First-principles data

Compound  Symmetry  Case  Functional  Result  measured
monoclinic Cl8 Na2 Ti3  C2/m  -  r2SCAN+U  energy above hull 3 meV/atom; density 2.47 g/cm³  -
triclinic Cl3 Fe1  P1  -  rVV10  largest spin moment on one atom 3.566 μB  Cl3 Fe1 (rhombohedral): ordered moment = 4.3 μB (for Fe, neutron diffraction)
monoclinic Ca2 Mo1 Nb1 O6  C2/m  (100) slab, outermost layer Ca2O2, subsurface 2 O, from the bulk band edges  r2SCAN+U  surface electron affinity 1.1 eV  -
tetragonal Ge2 Ni2 Y1  P4/nmm  -  DFT (r2SCAN)  volume 16 Å³/atom  -